Q: What does r2SCAN give for triclinic Hf3O12SnSr4 [P-1]?
A: The rms displacement at 298 K (Sr, a) is 0.082 Å, the rms displacement at 298 K (Sr, b) is 0.088 Å, the rms displacement at 298 K (Sr, c) is 0.084 Å, the rms displacement at 298 K (Hf, a) is 0.054 Å, the rms displacement at 298 K (Hf, b) is 0.054 Å and the rms displacement at 298 K (Hf, c) is 0.054 Å.

Q: What does r2SCAN+U give for brannerite-type CoO6V2?
A: The rms displacement at 298 K (O, a) is 0.096 Å, the rms displacement at 298 K (O, b) is 0.089 Å and the rms displacement at 298 K (O, c) is 0.092 Å.